Computed values

Task: estimate the PBEsol result for cubic titanium monosilicide (space group F-43m, No. 216).
Answer: unit-cell volume (8 atoms) 187.2 Å³ and volume per atom 23.40 Å³

Q: What does PBEsol give for δ-vanadium(III) nitride?
A: The unit-cell volume is 67.72 Å³ and the number of formula units Z is 4.

Q: What does WC give for trigonal CdHg3S4 (space group P3m1, No. 156)?
A: The unit-cell volume is 203.6 Å³ and the number of atoms in the cell is 8.

Q: What does LDA give for AgIn (space group R-3m)?
A: The unit-cell volume (hexagonal axes) is 115.0 Å³ and the number of formula units Z is 3.